First-principles data

1. Ba2BiCl (R-3m, no. 166): PBEsol calculated smallest direct gap 0.779 eV
2. AuC2N3 (Cmcm, no. 63), biaxially strained by -1.2% in the (001) plane: rev-vdW-DF2 calculated smallest direct gap 2.486 eV
3. PbZn3SSe3 (Pmm2, no. 25), constrained to the PbCd3SSe3 lattice: PBEsol calculated smallest direct gap 1.199 eV
4. InAlPAs (P3m1): PBEsol calculated smallest direct gap 1.166 eV
5. NaHgPS4 (I-4, no. 82): r²SCANh calculated smallest direct gap 3.492 eV
6. Ca3SnSe4 (Cmmm, no. 65): HSE06 calculated smallest direct gap 2.448 eV
7. La3Au3Sb2AsH3 (R3, no. 146): TASK calculated smallest direct gap 1.095 eV
8. Ba2CdN2 (I4/mmm, no. 139), uniaxially strained by +0.5% along [110]: WC calculated smallest direct gap 0.418 eV
9. Mo2W2S7Te (P3m1, no. 156): GFN1-xTB (tight binding) (remark: doubtful: it relaxed to a cell whose proportions differ from the given one's by over 8%) calculated smallest direct gap 1.289 eV
10. InGaSSe2 (Cc, no. 9), -1.5% biaxial strain parallel to (010), zero out-of-plane strain: HISS calculated smallest direct gap 2.546 eV
11. B3PAsSb (Cm, no. 8), uniaxially strained by +1.6% along [100]: HSE06 calculated smallest direct gap 1.625 eV
12. AlHBr (Immm, no. 71): HISS calculated smallest direct gap 1.374 eV
13. CsKNa2Mg4P4 (I4mm, no. 107): HSE06 calculated smallest direct gap 1.940 eV
14. Ti3Pt4Bi4 (I-42m, no. 121), biaxially strained by -2% in the (100) plane: HSE06 calculated smallest direct gap 1.513 eV, energy relative to the unstrained cell 8.316 meV/atom, mean in-plane stress, positive in tension -2.878 GPa
15. ordered Mg0.75Cd0.25S (P-43m, no. 215), uniaxially strained by -0.75% along [001]: GLLB-SC calculated smallest direct gap 4.807 eV
16. CuIn2AsSe2 (I-4m2, no. 119), biaxially strained by -3% in the (001) plane: HSE06 calculated smallest direct gap 0.597 eV, energy relative to the unstrained cell 11.35 meV/atom, mean in-plane stress, positive in tension -2.385 GPa